Calculated properties

We ran r2SCAN+U on MnSnGeO5 in P-1, no. 2 and found that its cell volume is 207.8 Å³, its number of formula units Z is 2 and its volume per atom is 12.99 Å³.

We ran r2SCAN on W2AlN in P6_3/mmc, no. 194 and found that its cell volume is 102.1 Å³ and its number of atoms in the cell is 8.

We ran OFR2 on ordered MoSi0.5Ge0.5 in Cmmm, no. 65 and found that its cell volume is 118.0 Å³, its number of atoms in the cell is 8 and its volume per atom is 14.75 Å³.

We ran PBEsol on HfZrMoIr in F-43m and found that its cell volume (Z = 4) is 275.6 Å³.

When Zn6Sc5N9 in R-3m, no. 166 is calculated with r2SCAN, the cell volume (hexagonal axes, 60 atoms) is 687.6 Å³.

We ran vdW-DF3-opt2 on VAu2 in Cmcm, no. 63 and found that its cell volume is 195.5 Å³ and its number of atoms in the cell is 12.

We ran r2SCAN on A15 V3Sn and found that its cell volume (Z = 2) is 120.2 Å³.

We ran r2SCAN on Nb3GaC2 in R3m, no. 160 and found that its cell volume (hexagonal axes, Z = 3) is 240.1 Å³.